MgVO₃ (space group Cmcm), T/K = 300 by r2SCAN+U => frequency below which heat is carried (50%) 71 cm-1, frequency below which heat is carried (90%) 341 cm-1
Ba₃Sr₃As₄P₂ (space group P6̄2m), T/K = 300 by r2SCAN+rVV10 => frequency below which heat is carried (50%) 45 cm-1, frequency below which heat is carried (90%) 100 cm-1
SmPS₄ (space group I4₁/acd), T/K = 300 by DFT (r2SCAN) => frequency below which heat is carried (50%) 31 cm-1, frequency below which heat is carried (90%) 60 cm-1
wurtzite manganous sulfide, T/K = 300 by DFT (r2SCAN) => frequency below which heat is carried (50%) 49 cm-1, frequency below which heat is carried (90%) 86 cm-1
γ-orthorhombic elemental boron, T/K = 300 by DFT (r2SCAN) => frequency below which heat is carried (50%) 146 cm-1, frequency below which heat is carried (90%) 341 cm-1
MnSi(BO3)2 (space group R-3), at 300 K by r2SCAN+U => frequency below which heat is carried (50%) 114 cm-1, frequency below which heat is carried (90%) 358 cm-1
gadolinium sesquichloride (Gd₂Cl₃) (space group C2/m), T/K = 600 by r2SCAN+rVV10 => frequency below which heat is carried (50%) 41 cm-1, frequency below which heat is carried (90%) 90 cm-1
alpha-molybdenum digermanide, T/K = 600 by DFT (r2SCAN) => frequency below which heat is carried (50%) 99 cm-1, frequency below which heat is carried (90%) 205 cm-1
CaZnPF (space group P4/nmm), at 600 K by DFT (r2SCAN) => frequency below which heat is carried (50%) 67 cm-1, frequency below which heat is carried (90%) 216 cm-1
zinc(II) carbonate (ZnCO₃) (space group Pnma), T/K = 600 by DFT (r2SCAN) => frequency below which heat is carried (50%) 76 cm-1, frequency below which heat is carried (90%) 283 cm-1
K₂PaSe₃ (space group C2/m), T/K = 300 by r2SCAN+rVV10 => frequency below which heat is carried (50%) 38 cm-1, frequency below which heat is carried (90%) 93 cm-1
CaV(BO₃)₂ (space group P1̄), T/K = 300 by r2SCAN+U => frequency below which heat is carried (50%) 102 cm-1, frequency below which heat is carried (90%) 248 cm-1
Sr₂(SeO₄)F₂ (space group C2/c), T/K = 300 by DFT (r2SCAN) => frequency below which heat is carried (50%) 59 cm-1, frequency below which heat is carried (90%) 224 cm-1
PdAlCr₄S₈ (space group I4̄m2), T/K = 300 by DFT (r2SCAN) => frequency below which heat is carried (50%) 53 cm-1, frequency below which heat is carried (90%) 147 cm-1
AlCr5Se8 (space group F-43m), at 600 K by DFT (r2SCAN) => frequency below which heat is carried (50%) 41 cm-1, frequency below which heat is carried (90%) 99 cm-1
C14 CrBe₂, T/K = 300 by DFT (r2SCAN) => frequency below which heat is carried (50%) 132 cm-1, frequency below which heat is carried (90%) 222 cm-1
rock salt scandium monosulphide (space group Fm3̄m), T/K = 600 by DFT (r2SCAN) => frequency below which heat is carried (50%) 85 cm-1, frequency below which heat is carried (90%) 125 cm-1
Mn₂Al₃ (space group P4₁32), T/K = 600 by DFT (r2SCAN) => frequency below which heat is carried (50%) 81 cm-1, frequency below which heat is carried (90%) 195 cm-1
CaPdF₆ (space group R3̄), T/K = 300 by DFT (r2SCAN) => frequency below which heat is carried (50%) 36 cm-1, frequency below which heat is carried (90%) 246 cm-1
ZnBe3Se4 (space group P-43m), at 600 K by DFT (r2SCAN) => frequency below which heat is carried (50%) 61 cm-1, frequency below which heat is carried (90%) 158 cm-1
NiScGaO₄ (space group Imma), T/K = 300 by r2SCAN+U => frequency below which heat is carried (50%) 75 cm-1, frequency below which heat is carried (90%) 178 cm-1
CrMoO₃ (space group R3̄), T/K = 600 by r2SCAN+U => frequency below which heat is carried (50%) 80 cm-1, frequency below which heat is carried (90%) 184 cm-1
Ba3Hf2VO9 (space group C2/m), at 600 K by r2SCAN+U => frequency below which heat is carried (50%) 73 cm-1, frequency below which heat is carried (90%) 276 cm-1
ferrous dititanate (FeTi₂O₅) (space group C2/c), T/K = 300 by r2SCAN+U => frequency below which heat is carried (50%) 82 cm-1, frequency below which heat is carried (90%) 253 cm-1